Computed values

HSE06 predicts that CuZrTiS4 (space group Imma, No. 74) has a calculated Eg of 0.06 eV.
r2SCAN+rVV10 gives C8H21NO3Se (space group P-1) a N-site Vzz of -0.32 ×10²¹ V/m², a N quadrupolar asymmetry parameter ηQ of 0.08, a magnitude of the N quadrupole coupling constant of 0.158 MHz, a highest zero-field quadrupole resonance frequency of the N nuclei of 0.122 MHz, a Se-site Vzz of -34.5 ×10²¹ V/m² and a Se quadrupolar asymmetry parameter ηQ of 0.50.
HSE12s gives the (10-10) face of WCoGe (space group P-62m, No. 189) (10.4 Å film) (remark: doubtful: the cells may differ in a second way, such as a distortion that only some of them made, so their differences needn't come from the stated change) an average DOS within approximately ±0.2 eV of the Fermi level of 0.338 states/eV per atom, a spin polarization near the Fermi level of 8.23 % and a largest local magnetic moment (spin contribution) of 2.008 μ_B.
r2SCAN + SOC predicts that electron carriers in Ge7Si9 (space group Pm, No. 6) (remark: The undoped crystal's own electrons and holes change the coefficient by 10 μV/K or more up to 10¹⁸ per cm³ at 600 K and up to 10¹⁹ at 900 K, and the second set's often at heavier doping and lower temperature too. Those values hang on the gap, and on giving electrons and holes the same relaxation time. r2SCAN usually makes a gap too narrow. HSE06 gives these bands a gap of 0.95 eV) has a peak thermoelectric power factor per relaxation time at 300 K of 13 ×10¹⁰ W/(m K² s), a peak thermoelectric power factor per relaxation time at 600 K of 37 ×10¹⁰ W/(m K² s) and a peak thermoelectric power factor per relaxation time at 900 K of 67 ×10¹⁰ W/(m K² s).
r2SCAN + SOC predicts that electrons in LiSrBi (space group Pnma) (remark: The undoped crystal's own electrons and holes change the coefficient by 10 μV/K or more up to 10¹⁸ per cm³ at 600 K and up to 10¹⁹ at 900 K, and the second set's often at heavier doping and lower temperature too. Those values hang on the gap, and on giving electrons and holes the same relaxation time. r2SCAN usually makes a gap too narrow) has a maximum PF/τ at 300 K with a Seebeck coefficient of at least 100 μV/K in magnitude of 11 ×10¹⁰ W/(m K² s).
HSE06 gives a statistically disordered mixed crystal of Cu3AsS2Se2 (space group I-42m, No. 121) a gap from the valence-band maximum to the conduction-band edge at zone-boundary k = (0.5, 0.5, 0.5) of 0.58 eV.
r2SCAN gives Na6(PF6)F6 (space group P-1, No. 2) a volume per atom of 13.6 Å³ per atom.
r2SCAN gives Y3Ir2In4 (space group P-6) a real dielectric function ε1(633 nm) of 7.6 and a dielectric loss factor ε″ at 633 nm wavelength of 24.
HISS predicts that Y2RuAgC (space group P4/mmm, No. 123) has a calculated Eg of 0.00 eV.
r2SCAN gives La2Zn4Ga3Si (space group P-4m2, No. 115) a stiffness coefficient c11 of 130 GPa, a stiffness coefficient c12 of 42.1 GPa, a stiffness coefficient c13 of 63.4 GPa, a stiffness coefficient c33 of 127 GPa and a stiffness coefficient c66 of 49.6 GPa.
r2SCAN predicts that MgPtAgIn (space group F-43m, No. 216) has a small-sphere absorption in water over the 400–700 nm range of 24 μm²/μm³ and a small-sphere absorption in water over the 700–1350 nm range of 2.0 μm²/μm³.
PBEsol gives CaSrF2 (space group R-3m) a minimum optical phonon frequency ω_min at the Γ point (imaginary modes negative) of 88.20 cm^-1.
r2SCAN+rVV10 gives C8H12Br2O4 (space group P2_1/c, No. 14) an effective mass of electrons of 6.90 mₑ.
r2SCAN predicts that Ta2MoSi6 (space group C222) (remark: metallic, and in good metals electrons carry most of the heat) has an electronic thermal conductivity from the Wiedemann–Franz law at 300 K of 17 W/mK, a B/G of 1.28, a longitudinal sound velocity of 7.09 km/s, a speed of sound (transverse waves) of 4.39 km/s, an average sound velocity of 4.84 km/s, a Debye temperature (ΘD) of 597 K and a minimum lattice thermal conductivity of 1.5 W/mK.
r2SCAN gives ScTiCu4In2 (space group P4/mmm, No. 123) a critical temperature Tc (Coulomb pseudopotential μ* = 0.10) of 0.00 K and a critical temperature Tc (Coulomb pseudopotential μ* = 0.16) of 0.00 K.
r2SCAN+rVV10 gives In7SnBi2 (space group P-1, No. 2) an indium 5s occupation number per atom of 1.3, a centroid of the occupied In 5s PDOS (EF = 0) of -4.92 eV, an indium 5p occupation number per atom of 1.8, a centroid of the occupied In 5p PDOS (EF = 0) of -3.42 eV, a tin 5s occupation number per atom of 1.6 and a centroid of the occupied Sn 5s PDOS (EF = 0) of -6.64 eV.
r2SCAN gives K3GdSi2O7 (space group P6_3/mcm, No. 193) a mean K on-site force constant of 39 N/m, a mean Gd on-site force constant of 257 N/m, a mean Si on-site force constant of 741 N/m and a mean O on-site force constant of 276 N/m.
r2SCAN+rVV10 gives AgSb2TeSe3 (space group R-3m, No. 166) a mean Bader effective charge QB of Ag of 0.33 e, a mean Bader effective charge QB of Sb of 0.97 e, a mean Bader effective charge QB of Te of -0.30 e and a mean Bader effective charge QB of Se of -0.65 e.
r2SCAN+U predicts that ZnMnWO6 (space group P4_2nm, No. 102) has an ab-plane hole mass of 1.9 mₑ and a mh* along c of 2.4 mₑ.
r2SCAN gives AuP2O6 (space group C2/c, No. 15) (remark: elastically unstable) a stiffness coefficient c44 of 16.7 GPa, a stiffness coefficient c55 of 18.9 GPa, a stiffness coefficient c66 of 21.5 GPa, a stiffness coefficient c15 of 17.5 GPa, a stiffness coefficient c25 of 4.7 GPa and a stiffness coefficient c35 of 10.8 GPa.
HSE06 gives CsLi2OsBr8 (space group P-1) a calculated Eg of 1.31 eV.
PET-OMat-S (machine-learned potential) predicts that Sr2PdAl (space group R3m, No. 160) has a ΔHf of -0.49 eV/atom.
r2SCAN+U predicts that CoMnP2O7 (space group P1, No. 1) has a ΔHf of -2.29 eV/atom.
r2SCAN predicts that Al5Si (space group Cmmm) has a ⟨ε2^inter⟩ (800–2500 nm) of 77.
r2SCAN predicts that AgBiP2O7 (space group P2_1/c, No. 14) has a hole effective mass at 21° from [101] of 8.9 mₑ, a mh* along b of 16 mₑ and a m* of holes at 22° from the a-axis of 32 mₑ.
r2SCAN with HSE06 band edges predicts that V_P in Zn2Si2AsP3 (space group C2, No. 5) (site 2b at 0 0.74 0.5, in the growth that favours it most) has an E_f(q = -3, EF = E_VBM) of 8.08 eV.
r2SCAN+rVV10 gives Na2MgUTe4 (space group P2/m, No. 10) a magnetisation μ0M of 0.096 T and a spin polarization at the Fermi level of 100 %.
r2SCAN gives Cu2MnGeS4 (space group Pmn2_1, No. 31) (remark: without scattering by spins) a κph,a (300 K, r2SCAN BTE) of 5.86 W/mK, a b-axis lattice thermal conductivity at 300 K from the Boltzmann transport equation with r2SCAN of 5.13 W/mK, a κL along c at 300 K (r2SCAN-BTE) of 6.12 W/mK, a r2SCAN-BTE orientationally averaged lattice thermal conductivity at 300 K in the isotopically pure limit of 5.74 W/mK and a largest principal value of the r2SCAN BTE lattice thermal conductivity tensor at 300 K of 6.12 W/mK.
r2SCAN gives Cu6AuGe2 (space group Immm, No. 71) a real dielectric function ε1(633 nm) of -9.6 and a dielectric loss factor ε″ at 633 nm wavelength of 19.
r2SCAN predicts that MgIr4ZnGa2 (space group P4/mmm) has a reflectance (λ = 450 nm) of 45 %, a reflectance (λ = 550 nm) of 44 %, a reflectance (λ = 633 nm) of 42 % and a reflectance (λ = 650 nm) of 42 %.
r2SCAN gives NdCoGa (space group Pnma, No. 62) (remark: metallic, and in good metals electrons carry most of the heat) a B/G of 1.61, a longitudinal sound velocity of 4.09 km/s, a speed of sound (transverse waves) of 2.38 km/s, an average sound velocity of 2.65 km/s, a Debye temperature (ΘD) of 293 K and a minimum lattice thermal conductivity of 0.68 W/mK.
r2SCAN+rVV10 with dielectric-dependent hybrid r2SCAN band edges predicts that tetragonal InGaSb2 (100) [zincblende (110)] on a cubic AgI (110) substrate (remark: not checked against measurements) has a VBM of the film relative to the substrate of 1.60 eV and a CBM of the film relative to the substrate of -1.32 eV.